{"formula": "Pd5SnSe2", "case": "neutral Se-on-Sn antisite in a sheet, 32-atom cell, from the pure elements", "xc": "GGA-PBEsol", "energy of formation [eV]": 2.49}
{"formula": "In3Al3P2Sb4", "sg": "P1", "case": "neutral Al-on-In antisite (next to 4 Sb), 24-atom cell, from the pure elements", "xc": "GGA-PBEsol", "energy of formation [eV]": -0.36}
{"formula": "YSi2", "sg": "P6/mmm", "case": "neutral Si vacancy, Si-rich", "xc": "r²SCAN", "energy of formation [eV]": -0.72}
{"formula": "ZnAl2SnO6", "sg": "R3, #146", "case": "neutral Zn antisite on the Al site (Zn_Al) (site 2 of 2), 40-atom cell, chemical potentials of the pure elements", "xc": "HSE", "remark": "doubtful: it includes the strain energy of another functional's geometry", "energy of formation [eV]": 6.92}
{"formula": "Mg2Pd6B", "sg": "P6_3mc, #186", "case": "neutral Mg vacancy (V_Mg), Mg-rich", "xc": "r²SCAN", "energy of formation [eV]": 3.18}
{"formula": "ScInO3", "sg": "R3c, #161", "case": "neutral O vacancy (V_O), O-rich", "xc": "r²SCAN", "energy of formation [eV]": 4.95}
{"formula": "Mg2SeTe", "sg": "R3m", "case": "neutral Se vacancy, 52-atom cell, from the pure elements", "xc": "PET-OMAD-S (machine-learned potential)", "energy of formation [eV]": 3.98}
{"formula": "EuPtSi", "sg": "P2_13, #198", "case": "neutral Pt antisite on the Eu site (Pt_Eu), 24-atom cell, chemical potentials of the pure elements", "xc": "PET-OMat-S (machine-learned potential)", "energy of formation [eV]": 1.99}